formula  symmetry  functional  remark  result
hexagonal diamond Si  P63/mmc  SCC-DFTB (tight binding)  -  unit cell volume 81.47 Å³; number of atoms in the cell 4
WTaGe2Si2  C2/m, #12  HISS  -  unit cell volume 173.7 Å³; number of formula units Z 2
In2GeSTe2  P3m1, #156  SOGGA11  doubtful: it relaxed to a cell whose proportions differ from the given one's by over 8%  unit cell volume (Z = 1) 150.8 Å³
ZnCdSe4  P21/c  CHGNet 0.3.0+D3(BJ) (machine-learned potential)  -  unit cell volume 266.8 Å³; number of formula units Z 2; volume per atom 22.23 Å³
AlCuNi2  P4/mmm, #123  mBEEF  -  unit cell volume (4 atoms) 44.28 Å³
CaSrSi  Pnma, #62  DFT (PBE)  -  unit cell volume 365.3 Å³; number of formula units Z 4
Ni8Fe7Si8  F-43m, #216  DFT (r2SCAN)  -  unit cell volume 1254 Å³; number of formula units Z 4
TeIBr  P2_1/m, #11  r2SCAN+D4  -  unit cell volume (Z = 2) 212.6 Å³